{"compound": "hexagonal Y3IrIn3Si2", "space_group": "P-62m", "method": "DFT (r2SCAN)", "cell volume V [Å³]": 194.2, "number of atoms in the cell": 9}
{"compound": "Cs7BaPd12S16", "space_group": "Cm", "method": "DFT (r2SCAN)", "volume of the unit cell [Å³]": 1904, "number of atoms in the cell": 72, "volume per atom [Å³]": 26.45}
{"compound": "monoclinic HfSi4Ge5", "space_group": "Cm", "method": "PET-OMat-S (machine-learned potential)", "cell volume [Å³]": 469.3, "number of atoms in the cell": 20}
{"compound": "NaIn2GaI4", "space_group": "P2/m", "method": "PET-OMat-S (machine-learned potential)", "conventional cell volume (Z = 1) [Å³]": 318.0}
{"compound": "CaH(NH2)", "space_group": "Pnma", "method": "DFT (r2SCAN)", "cell volume V (Z = 4) [Å³]": 218.8, "volume per atom [Å³]": 10.94}
{"compound": "monoclinic WSnTe3Se", "space_group": "C2/m", "method": "DFT-PBEsol", "cell volume V [Å³]": 723.0, "number of atoms in the cell": 24}
{"compound": "VNb2W3", "space_group": "P4/mmm", "method": "MACE-MPA-0 (machine-learned potential)", "unit-cell volume [Å³]": 97.96, "number of atoms in the cell": 6, "volume per atom [Å³]": 16.33}
{"compound": "cubic CuSO4 (copper sulphate)", "space_group": "F-43m", "method": "SevenNet-l3i5 (machine-learned potential)", "conventional cell volume [Å³]": 494.3, "number of atoms in the cell": 24}
{"compound": "cubic Tb3DyN4", "space_group": "Pm-3m", "method": "DFT (r2SCAN)", "unit cell volume [Å³]": 118.9, "number of formula units Z": 1, "volume per atom [Å³]": 14.86}
{"compound": "Cu3AsS4", "space_group": "I-42m", "method": "r²SCANh", "cell volume V (16 atoms) [Å³]": 289.4, "volume per atom [Å³]": 18.09}
{"compound": "rhombohedral Ba3NiO4", "space_group": "R-3c", "method": "r²SCAN+rVV10", "conventional cell volume (hexagonal axes, Z = 6) [Å³]": 870.7, "volume per atom [Å³]": 18.14}
{"compound": "hexagonal Cu3Ag", "space_group": "P-6m2", "method": "TM", "remark": "doubtful: the cell isn't fully relaxed", "unit cell volume (4 atoms) [Å³]": 51.48}
{"compound": "tetragonal MoNi2Si2", "space_group": "I4/mmm", "method": "WC", "unit-cell volume [Å³]": 123.9, "number of formula units Z": 2}
{"compound": "tetragonal Pt2NiPdGe2", "space_group": "P-4m2", "method": "DFT-PBEsol", "volume of the conventional unit cell (6 atoms) [Å³]": 85.67}
{"compound": "cubic barium plumbate", "method": "PET-OMat-S (machine-learned potential)", "conventional cell volume (5 atoms) [Å³]": 82.41}
{"compound": "rhombohedral Ni2CuAl4", "space_group": "R-3m", "method": "r²SCAN+rVV10", "volume of the unit cell (hexagonal axes) [Å³]": 309.2, "number of formula units Z": 3}